Calculated properties

ordered SnSe<sub>0.5</sub>S<sub>0.5</sub> (Pmn2<sub>1</sub>, no. 31) by r²SCAN+SOC (remark: The undoped crystal's own electrons and holes change the coefficient by 10 μV/K or more up to 10¹⁸ per cm³ at 900 K, and the second set's often at heavier doping and lower temperature too. Those values hang on the gap, and on giving electrons and holes the same relaxation time. r2SCAN usually makes a gap too narrow. HSE06 gives these bands a gap of 1.01 eV) -> undoped conductivity over relaxation time (600 K) 0.0019 ×10¹⁸ per Ω m s, undoped conductivity over relaxation time (900 K) 0.054 ×10¹⁸ per Ω m s
SrNa<sub>2</sub>GeS<sub>4</sub> (R3c, no. 161) by vdW-DF3-opt2 -> formation energy -1.3 eV/atom
Al<sub>2</sub>Th<sub>3</sub> (P4/mbm, no. 127) by DFT-r2SCAN (remark: metallic, and in good metals electrons carry most of the heat) -> bulk over shear modulus 1.85, longitudinal sound speed 3.55 km/s, transverse sound speed 1.99 km/s, mean sound speed 2.21 km/s, Debye temperature 218 K, minimum lattice thermal conductivity 0.46 W/(m K)
C<sub>20</sub>H<sub>10</sub>BF<sub>2</sub>N<sub>3</sub>S<sub>4</sub> (P-1, no. 2), substitutional oxygen on the fluorine site (O<sub>F</sub>), on the 2i (0.4, 0.78, 0.13) site by r²SCAN+rVV10 with HSE06 band edges -> transition level above valence band (0/-1) 0.58 eV, transition level below conduction band (0/-1) 1.81 eV
URbO<sub>3</sub> (Pm-3m, no. 221), calculated at 600 K by r²SCAN+U -> median free path (heat carriers) 6.2 nm, median speed (heat carriers) 2.7 km/s, median lifetime (heat carriers) 2.4 ps
Ni<sub>2</sub>SbTe<sub>2</sub> (P6<sub>3</sub>/mmc, no. 194) by DFT-r2SCAN -> electron phonon coupling lambda 0.32, three lowest branches share of lambda 23 %, superconducting temperature 0.00 K, superconducting temperature anisotropic 0.00 K, Sommerfeld coefficient with phonon enhancement 6.8 mJ/(K² mol of formula units), states of both spins at Fermi level 0.44 per eV per atom
Ni<sub>6</sub>Mg<sub>6</sub>Sr (Immm, no. 71) by DFT-r2SCAN -> width of hyperbolic range 0.00 eV, mean interband ε2 from 800 to 2500 nm 36
RhMnSi (Pnma, no. 62) by DFT-r2SCAN -> volume 14 Å³/atom
ZrLiKO<sub>3</sub> (Cmcm, no. 63) by r²SCAN+SOC -> valence spin splitting 0.00 meV, valence spin splitting coefficient α 0.00 eV Å, conduction spin splitting 0.00 meV, conduction spin splitting coefficient α 0.00 eV Å
beta-boron trioxide (Cmc2<sub>1</sub>, no. 36), substitutional carbon on the oxygen site (C<sub>O</sub>), at (0.21, 0.13, 0.35) on the 8b Wyckoff position by r²SCAN with HSE06 band edges (remark: further charges may be stable) -> zero phonon line (hole capture at charge -2) 6.80 eV, relaxation energy (hole capture at charge -2) 1.22 eV, mean phonon energy (hole capture at charge -2) 141 meV, lower bound on the Huang Rhys factor (hole capture at charge -2) 8.6, classical barrier to nonradiative capture (hole capture at charge -2) 6.38 eV, emission peak if radiative (hole capture at charge -2) 5.58 eV
La2Mg4CoPt (Amm2) by DFT-r2SCAN -> site moments (Co) 1.64 μB
monoclinic zinc diarsenide, zinc vacancy (V<sub>Zn</sub>), Wyck. 4e, frac. coords 0.08 0.25 0.39, defect's lowest-energy growth limit by r²SCAN with HSE06 band edges (remark: further charges may be stable) -> formation energy with Fermi level at valence band top (charge 0) 1.52 eV, formation energy with Fermi level at valence band top (charge -1) 1.68 eV, formation energy with Fermi level at valence band top (charge -2) 2.22 eV
ZnSnSb2 (I-42d), +1.5% biaxial strain in the (110) plane, other dimensions held by DFT-PBEsol -> lowest optical phonon at the zone centre (negative if imaginary) 46.56 cm⁻¹
ZnAl2GeN4 (Pmn21) by r²SCAN+rVV10, at 300 K with vibrations -> volume at 300 K with vibrations by r2SCAN 10.92 Å³ per atom
Hg<sub>3</sub>CuTi<sub>4</sub> (I4/mmm, no. 139) by DFT-r2SCAN (remark: doubtful: the cells may be in different spin or electronic states, so their differences needn't come from the stated change) -> density of states within about 0.4 eV of the Fermi level 0.665 states/eV per atom, energy of mixing from TiHg and TiCu in the P4/mmm structure 20.44 meV/atom
TbPr<sub>2</sub>Ce<sub>3</sub>N<sub>6</sub> (C2/m, no. 12) by DFT-HSE06 (remark: 4f levels left out) -> calculated band gap 0.0 eV
DyPrLi<sub>2</sub>O<sub>2</sub>Se<sub>2</sub> (P4mm, no. 99) by DFT-r2SCAN -> formation energy -2.6 eV/atom
Nb<sub>3</sub>Rb<sub>5</sub>OF<sub>18</sub> (I4cm, no. 108) by r²SCAN shifted to the HSE06 gap -> refractive index at 589 nm (across c) 1.52, refractive index at 589 nm (along c) 1.56
Ni<sub>2</sub>CeP<sub>2</sub> (I4/mmm, no. 139), (100)-oriented surface, film 3.9 angstroms in thickness by DFT-PBEsol -> mean distance to the nearest neighbour 2.309 Å, distance between the film's outermost nuclei 2.079 Å, shortest distance between two atoms 2.199 Å
MgCdO2 (R-3m), Li on Cd's site, in the growth that favours it most by r²SCAN with HSE06 band edges -> formation energy with Fermi level at valence band top (charge +1) 1.02 eV, formation energy with Fermi level at valence band top (charge 0) 1.29 eV, formation energy with Fermi level at valence band top (charge -1) 1.90 eV
Hg<sub>7</sub>S<sub>2</sub>Te<sub>5</sub> (R3m, no. 160) by Stillinger-Weber (force field) -> volume 31 Å³/atom
PtSeS (Pm, no. 6), Pm site ordering, fraction of unlike pairs = 50% by HSE06+D3 -> calculated smallest direct gap 1.471 eV, energy relative to the P2/m order with 67% unlike pairs 5.020 meV/atom
GaRu<sub>2</sub>ScC (Cmcm, no. 63) by DFT-r2SCAN -> mean Bader charge (Sc) 1.72 e, mean Bader charge (Ru) -0.33 e, mean Bader charge (Ga) 0.11 e, mean Bader charge (C) -1.16 e
TiPt7 (C2/m), Sc substituting for Ti, 1 in 4 by DFT-PBEsol -> density of states within about 0.4 eV of the Fermi level 0.823 states/eV per atom